Computed values

[PBEsol+DMFT] hexagonal Sc6FeTe2 (P-62m): largest long-lived d-shell local moment in the paramagnetic state = 0.310 μ_B, maximum instantaneous local moment of a d shell = 1.810 μ_B
[PBEsol+DMFT] orthorhombic MoTlO4 (Cmmm): largest long-lived d-shell local moment in the paramagnetic state = 0.880 μ_B, maximum instantaneous local moment of a d shell = 1.659 μ_B
[PBEsol+DMFT] half-Heusler TiPtSn (F-43m): largest long-lived d-shell local moment in the paramagnetic state = 0.000 μ_B, maximum instantaneous local moment of a d shell = 1.601 μ_B
[PBEsol+DMFT] cubic Mn6PtAl (Pm-3): largest long-lived d-shell local moment in the paramagnetic state = 3.489 μ_B, maximum instantaneous local moment of a d shell = 3.657 μ_B
[PBEsol+DMFT] Sn2Mn2S3Te (Pm): largest long-lived d-shell local moment in the paramagnetic state = 4.721 μ_B, maximum instantaneous local moment of a d shell = 4.751 μ_B
[PBEsol+DMFT] trigonal Pt3MoSe2Te6 (P3m1): largest long-lived d-shell local moment in the paramagnetic state = 0.033 μ_B, maximum instantaneous local moment of a d shell = 1.817 μ_B, QP mass enhancement = 1.006
[PBEsol+DMFT] CoNiPd2 (P-6m2): largest long-lived d-shell local moment in the paramagnetic state = 1.786 μ_B, maximum instantaneous local moment of a d shell = 1.965 μ_B
[PBEsol+DMFT] rhombohedral IrCo3Ag (R3m): largest long-lived d-shell local moment in the paramagnetic state = 1.250 μ_B, maximum instantaneous local moment of a d shell = 1.768 μ_B, QP mass enhancement = 2.871